Calculated properties

LiLaSb2 (P4/nmm) | r2SCAN+rVV10 | unit cell volume (Z = 2): 212.0 Å³
orthorhombic Ca₂V₂S₃O₃ (#42) | DFT-r2SCAN (remark: not the ground state; doubtful: it relaxed to a cell whose proportions differ from the given one's by over 8%) | unit cell volume: 631.8 Å³ | number of atoms in the cell: 40
hexagonal SrCu (#194) | WC | cell volume V (Z = 4): 234.9 Å³
tetragonal Co₂RhNi₂Al₅ (#99) | SevenNet-l3i5 (machine-learned potential) | unit cell volume: 123.1 Å³ | number of atoms in the cell: 10
tetragonal HfZnGe (#129) | DFT-r2SCAN | unit cell volume (6 atoms): 100.7 Å³
monoclinic TiMoAl₆ (#12) | PET-OMAD-S (machine-learned potential) | cell volume V: 241.5 Å³ | number of atoms in the cell: 16
rhombohedral AgAu₃Sc₄O₈ (#166) | DFT-r2SCAN | unit cell volume (hexagonal axes): 661.4 Å³ | number of atoms in the cell: 48
orthorhombic LaCoSi₃ (#42) | r2SCAN+rVV10 | unit cell volume (Z = 4): 332.3 Å³
monoclinic Nb₂Se (#12) | DFT-PBEsol | volume of the conventional unit cell (Z = 8): 436.0 Å³
Sb (Pm-3m) | DFT-PBE | unit cell volume: 29.87 Å³ | number of atoms in the cell: 1
cubic BeCd₃Te₄ (#215) | DFT-r2SCAN | volume of the unit cell (8 atoms): 253.4 Å³ | volume per atom: 31.68 Å³
trigonal CsPbO₆I (#149) | DFT-PBEsol | unit cell volume (Z = 1): 173.4 Å³ | volume per atom: 19.27 Å³
hexagonal Sr₂NiCuP₂ (#187) | PET-OMat-S (machine-learned potential) | conventional cell volume (6 atoms): 123.2 Å³
monoclinic CrTeSe₄ (#12) | r2SCAN+rVV10 | volume of the unit cell (12 atoms): 290.4 Å³
HfRu2Zn (P4/mmm) | DFT-r2SCAN | cell volume (4 atoms): 60.48 Å³
tetragonal FrRbK₂OI₂ (#107) | DFT-HSE06 | unit cell volume (Z = 2): 567.2 Å³
rhombohedral MgSiSe₃ (#148) | SevenNet-0 (machine-learned potential) | unit cell volume (hexagonal axes, Z = 6): 653.4 Å³
D022 TaAl₃ (#139) | DFT-PBEsol | unit cell volume: 124.8 Å³ | number of atoms in the cell: 8 | volume per atom: 15.60 Å³
Zr2MoB6 (P6/mmm) | DFT-r2SCAN | unit cell volume: 87.73 Å³ | number of formula units Z: 1
tetragonal CsRbCa₂Sb₂ (#99) | PBE0 | unit cell volume: 255.2 Å³ | number of formula units Z: 1
trigonal CaCdF₄ (#164) | DFT-r2SCAN | cell volume V: 237.8 Å³ | number of atoms in the cell: 18
Hf2TiSnO8 (P-42m) | DFT-PBE | cell volume V (12 atoms): 131.9 Å³
hexagonal Ta₂As (#194) | r2SCAN+rVV10 | cell volume (6 atoms): 105.2 Å³
monoclinic Zn₂TiO₄ (#12) | DFT-r2SCAN | unit-cell volume (14 atoms): 157.5 Å³
NbPdSi (Pnma) | r2SCAN+D3(BJ)-ATM | unit cell volume: 179.1 Å³ | number of formula units Z: 4 | volume per atom: 14.93 Å³
CaPb5SnGeO2 (Amm2) | DFT-r2SCAN | unit cell volume: 497.9 Å³ | number of atoms in the cell: 20 | volume per atom: 24.89 Å³
fcc Ga | DFT-r2SCAN | volume of the unit cell: 71.39 Å³ | number of atoms in the cell: 4
cubic BaSrCaMoO₆ (#216) | DFT-r2SCAN | unit cell volume (40 atoms): 579.3 Å³ | volume per atom: 14.48 Å³
Ba6Mg6In4GaGe (P-62m) | DFT-r2SCAN (remark: doubtful: it relaxed to a cell whose proportions differ from the given one's by over 8%) | volume of the conventional unit cell (18 atoms): 596.4 Å³
monoclinic ordered Sn₀.₂₅Ge₀.₇₅S (#6) | rev-vdW-DF2 | unit cell volume (8 atoms): 174.8 Å³
tetragonal LaYInGa (#99) | vdW-DF3-opt2 | unit-cell volume (4 atoms): 104.1 Å³ | volume per atom: 26.03 Å³
tetragonal Mg₄RuAu₃ (#123) | BEEF-vdW | unit cell volume: 141.5 Å³ | number of formula units Z: 1